First-principles data

r2SCAN run on KPt4Ga4 in I422 finished: cell volume V = 357.3 Å³, number of atoms in the cell = 18